DFT results

With r2SCAN+U, we obtain for a BiCr3(BO3)4(10-11) slab [R32, rhombohedral] (top layer O, then O and Cr, from the bulk band edges) a surface ionization energy of 6.45 eV.
With r2SCAN+rVV10, we obtain for the (0001) surface of indium monosulfide (InS) [R3m, rhombohedral] (top layer S, then In, from the bulk band edges) a surface ionization energy of 6.00 eV.
With HSE, we obtain for a Ga(NH3)F3(120) slab [Aem2, orthorhombic] (top layer a half layer of H4F2, then N, from the bulk band edges) a surface ionization energy of 10.23 eV.
With HSE, we obtain for a BaFe4O7(0001) slab [P6_3/m, hexagonal] (top layer BaO, then Fe, from the bulk band edges) a surface ionization energy of 4.29 eV.
Calculations on a Ba2In5P5(001) slab [Pnma, orthorhombic] (top layer Ba2InP, then InP, In and P, from the bulk band edges) with r2SCAN+rVV10 yield a surface ionization energy of 3.05 eV.
With HSE, we obtain for a BaBOF3(010) slab [P2_1/c, monoclinic] (top layer F, then B, from the bulk band edges) a surface ionization energy of 11.09 eV.
Calculations on a SrAlIO6(0001) slab [P-31c, trigonal] with r²SCAN yield a surface ionization energy of 4.33 eV.
Calculations on a MgCdTe2(100) slab [P-4m2, tetragonal] (top layer CdTe, then MgTe, from the bulk band edges) with r2SCAN+rVV10 yield a surface ionization energy of 5.94 eV.
With r²SCAN, we obtain for a Hg2Zn3Se2Te3(11-20) slab [R3m, rhombohedral] (4.3-Å-thick slab) a surface ionization energy of 5.62 eV.
Calculations on the (210) surface of argutite (germanium dioxide) (top layer O, then O, Ge and O, from the bulk band edges) with r²SCAN yield a surface ionization energy of 8.75 eV.
With r²SCAN, we obtain for a CuNb13O33(100) slab [C2/m, monoclinic] (top layer a half layer of O, then Nb, O, a half layer of O, NbO, O, a half layer of O and NbO2, from the bulk band edges) a surface ionization energy of 4.98 eV.
Calculations on a Ba2CaTe3(10-11) slab [P-3m1, trigonal] (top layer a half layer of Te, then Ba, Te and Ca, from the bulk band edges) with HSE yield a surface ionization energy of 5.03 eV.